First-principles data

FeO$_{8}$P$_{2}$V [P1]; r2SCAN+U; stiffness coefficient c$_{11}$ 172 GPa; stiffness coefficient c$_{12}$ 146 GPa; stiffness coefficient c$_{13}$ 112 GPa; stiffness coefficient c$_{22}$ 193 GPa; stiffness coefficient c$_{23}$ 111 GPa; stiffness coefficient c$_{33}$ 229 GPa
Mn$_{2}$RuTa$_{3}$ [P4/mmm]; r2SCAN meta-GGA; stiffness coefficient c$_{11}$ 478 GPa; stiffness coefficient c$_{12}$ 151 GPa; stiffness coefficient c$_{13}$ 157 GPa; stiffness coefficient c$_{33}$ 477 GPa; stiffness coefficient c$_{44}$ 101 GPa; stiffness coefficient c$_{66}$ 102 GPa
Co$_{4}$Mn [I4/m]; r2SCAN meta-GGA (remark: elastically unstable); stiffness coefficient c$_{16}$ -67.7 GPa
Cl$_{6}$NaTi$_{2}$ [C2/m]; r2SCAN+U; stiffness coefficient c$_{46}$ 2.1 GPa
YAgGa2 [Pnma]; r2SCAN meta-GGA; stiffness coefficient c$_{44}$ 67.8 GPa; stiffness coefficient c$_{55}$ 45.9 GPa; stiffness coefficient c$_{66}$ 61.7 GPa
BaCaSn6 [P-6m2]; r2SCAN meta-GGA; stiffness coefficient c$_{11}$ 51.7 GPa; stiffness coefficient c$_{12}$ 29.3 GPa; stiffness coefficient c$_{13}$ 22.1 GPa; stiffness coefficient c$_{33}$ 66.5 GPa; stiffness coefficient c$_{44}$ 10.8 GPa
AsP$_{2}$Sb [Cm]; r2SCAN+rVV10 and r2SCAN; stiffness coefficient c$_{46}$ -8.5 GPa
GeVZr [P4/nmm]; r2SCAN meta-GGA; stiffness coefficient c$_{11}$ 189 GPa; stiffness coefficient c$_{12}$ 136 GPa; stiffness coefficient c$_{13}$ 73.1 GPa; stiffness coefficient c$_{33}$ 300 GPa; stiffness coefficient c$_{44}$ 101 GPa; stiffness coefficient c$_{66}$ 150 GPa
LaPt$_{4}$Zn [Cmmm]; r2SCAN meta-GGA; stiffness coefficient c$_{44}$ 29.1 GPa; stiffness coefficient c$_{55}$ 93.1 GPa; stiffness coefficient c$_{66}$ 39.6 GPa
Mg3SeS2 [Cc]; r2SCAN meta-GGA; stiffness coefficient c$_{44}$ 17.3 GPa; stiffness coefficient c$_{55}$ 17.2 GPa; stiffness coefficient c$_{66}$ 23.6 GPa; stiffness coefficient c$_{15}$ 9.1 GPa; stiffness coefficient c$_{25}$ -8.9 GPa; stiffness coefficient c$_{35}$ 0.0 GPa
Ga$_{7}$PdSr$_{2}$ [P$\bar{4}$m2]; r2SCAN meta-GGA; stiffness coefficient c$_{11}$ 99.4 GPa; stiffness coefficient c$_{12}$ 34.5 GPa; stiffness coefficient c$_{13}$ 48.7 GPa; stiffness coefficient c$_{33}$ 110 GPa; stiffness coefficient c$_{44}$ 15.7 GPa; stiffness coefficient c$_{66}$ 29.6 GPa
AsLiNPa [P4/nmm]; r2SCAN meta-GGA; stiffness coefficient c$_{11}$ 242 GPa; stiffness coefficient c$_{12}$ 51.6 GPa; stiffness coefficient c$_{13}$ 48.4 GPa; stiffness coefficient c$_{33}$ 121 GPa; stiffness coefficient c$_{44}$ 55.9 GPa; stiffness coefficient c$_{66}$ 92.1 GPa